First-principles data

Task: estimate the derived from AMSET without the carriers' screening of phonons (r2SCAN's bands fitted to HSE06's, with spin-orbit coupling), and from the phonons' Boltzmann equation (r2SCAN) result for trigonal ordered CdSe0.5S0.5 (space group #156).
Answer: maximum p-type thermoelectric figure of merit at 600 K (κ_L scaled from 300 K) 0.1